Computed values

With AM05, we obtain for ilmenite MgTiO$_3$ a unit-cell volume (hexagonal axes, Z = 6) of 307.3 Å³.